First-principles data

amorphous Hf$_{0.2}$Si$_{0.8}$O$_{2}$/Si stack / r²SCAN (remark: a learned potential made the glass; this method failed its lab check) / volumetric mass density of the gate dielectric: 3.265 g/cc / ion-clamped dielectric constant of the insulator: 2.344
amorphous Si0.8Ga0.2O1.9 on 4H-SiC / r²SCAN (remark: a learned potential made the glass) / volumetric mass density of the gate dielectric: 2.540 g/cc / ion-clamped dielectric constant of the insulator: 2.227
amorphous B$_{2}$Ge$_{2}$O$_{7}$/4H-SiC stack / r²SCAN (remark: a learned potential made the glass) / volumetric mass density of the gate dielectric: 2.690 g/cc / ion-clamped dielectric constant of the insulator: 2.238
amorphous Hf$_{0.2}$Ge$_{0.8}$O$_{2}$/GaN stack / r²SCAN (remark: a learned potential made the glass) / volumetric mass density of the gate dielectric: 4.309 g/cc / ion-clamped dielectric constant of the insulator: 2.730